Simulation summary

* RaBe2N2 (I4/mcm): r²SCAN hole mass (in the ab plane) 1.4 m_e
* ZnNiP₂O₇ (P1̄): r2SCAN+U hole mass (at 12° from [110]) 14 m_e, hole mass (at 13° from [01−1]) 41 m_e
* KCu(CO₃)₂ (R3̄): r²SCAN hole mass (in the ab plane) 2.7 m_e, hole mass (along c) 45 m_e
* PbIn₂PuO₈ (Cmmm): r²SCAN hole mass (along a) 5.2 m_e, hole mass (along b) 9.8 m_e, hole mass (along c) 25 m_e
* C₄H₂₀N₁₈O₂ (P1̄): r2SCAN+rVV10 hole mass (at 14° from [01−1]) 2.9 m_e, hole mass (at 11° from the normal to the bc plane) 7.1 m_e, hole mass (at 17° from [011]) 17 m_e
* (I₂)(AsF₆) (C2/m): r2SCAN+rVV10 hole mass (at 6° from c) 1.1 m_e, hole mass (at 6° from the normal to the bc plane) 2.5 m_e, hole mass (along b) 3.6 m_e
* CaNpTiO6 (P-31c): r²SCAN hole mass (along c) 39 m_e
* Na₄AgTeO₆ (C2/c): r²SCAN hole mass (at 12° from the normal to the ab plane) 3.2 m_e, hole mass (at 12° from a) 23 m_e
* Ba₄TiRu₃O₁₂ (R3̄m): r²SCAN hole mass (in the ab plane) 4.8 m_e, hole mass (along c) 3.1 m_e
* InP4N7 (Pmn21): r²SCAN hole mass (along a) 1.1 m_e, hole mass (along b) 2.1 m_e, hole mass (along c) 3.6 m_e
* RbTl(SO₄)₂ (R32): r²SCAN hole mass (in the ab plane) 4.7 m_e, hole mass (along c) 2.8 m_e
* ZnUO₄ (zinc uranate) (Cmmm): r²SCAN hole mass (along a) 2.1 m_e, hole mass (along c) 2.7 m_e, hole mass (along b) 4.9 m_e
* Cu₂HgSiTe₃Se (Cm): r2SCAN+rVV10 hole mass (at 6° from the normal to the bc plane) 0.14 m_e, hole mass (along b) 0.74 m_e, hole mass (at 6° from c) 1.5 m_e
* C12H12N6O8 (P21/c): r2SCAN+rVV10 hole mass (along b) 15 m_e
* C24H16Cl4Hg2N6 (P-1): r2SCAN+rVV10 hole mass (at 15° from [111]) 2.3 m_e, hole mass (at 20° from [1−11]) 8.8 m_e, hole mass (at 23° from [10−1]) 18 m_e
* LiPbBrF2 (Cmcm): r²SCAN hole mass (along a) 1.3 m_e, hole mass (along c) 2.1 m_e, hole mass (along b) 6.5 m_e
* LiNb₇O₁₂ (P2₁/c): r²SCAN hole mass (at 13° from the normal to the bc plane) 2.1 m_e, hole mass (at 13° from c) 4.2 m_e, hole mass (along b) 5.4 m_e
* LaY3V4O16 (C222): r²SCAN hole mass (along b) 3.5 m_e, hole mass (along c) 4.6 m_e, hole mass (along a) 7.3 m_e
* MgSn₂Br₆ (C2/m): r2SCAN+rVV10 hole mass (at 3° from a) 0.96 m_e, hole mass (along b) 1.0 m_e, hole mass (at 3° from the normal to the ab plane) 5.0 m_e
* NaUSb₂S₆ (R3): r2SCAN+rVV10 hole mass (in the ab plane) 14 m_e, hole mass (along c) 50 m_e
* LiN₃O₄·2H₂O (C2/c): r2SCAN+rVV10 hole mass (at 4° from c) 7.6 m_e, hole mass (along b) 21 m_e, hole mass (at 4° from the normal to the bc plane) 24 m_e
* TlAlP₂S₇ (C2): r²SCAN hole mass (at 2° from c) 1.0 m_e, hole mass (along b) 1.9 m_e, hole mass (at 2° from the normal to the bc plane) 3.7 m_e
* YSbS₃ (P2₁/m): r2SCAN+rVV10 hole mass (at 9° from the normal to the bc plane) 0.45 m_e, hole mass (along b) 0.93 m_e, hole mass (at 9° from c) 1.3 m_e
* C₁₀H₁₇NO₃S (P1̄): r2SCAN+rVV10 hole mass (at 6° from the normal to the ac plane) 11 m_e, hole mass (at 5° from c) 23 m_e